1. monoclinic La4PTeS2 (space group P2/m): r2SCAN+rVV10 interband ε2 at 0.5 eV 39, interband ε2 at 0.75 eV 27, interband ε2 at 1 eV 12, interband ε2 at 1.25 eV 5.7, interband ε2 at 1.5 eV 2.9, interband ε2 at 2 eV 1.7
2. tetragonal NbRh2Co (space group P4/mmm): DFT (PBEsol) DOS within ~0.2 eV of EF 0.700 states/eV per atom, average Fermi velocity 4.051 10⁵ m/s, isotropic shear modulus μ (Hill approximation) 154.3 GPa, Young's modulus (Voigt–Reuss–Hill average) 389.7 GPa, C11 422.2 GPa, C12 193.8 GPa
3. monoclinic NaCr3O8 (space group C2/m), at 300 K: r2SCAN+U intragrain lattice thermal conductivity along a for a grain size of 100 nm 1.7 W/m-K, intragranular κ_lat along the b axis (grain size 100 nm) 3.7 W/m-K, lattice thermal conductivity along the c axis within a single 100 nm grain 1.2 W/m-K
4. monoclinic ordered Hf0.5Zr0.5S3 (space group Pm), electron carriers: r2SCAN+SOC thermoelectric power at 600 K and a carrier density of 1e+18 cm⁻³ -606 μV K⁻¹, thermoelectric power at 600 K and a carrier density of 1e+19 cm⁻³ -408 μV K⁻¹, thermoelectric power at 600 K and a carrier density of 1e+20 cm⁻³ -213 μV K⁻¹, thermoelectric power at 600 K and a carrier density of 1e+21 cm⁻³ -78 μV K⁻¹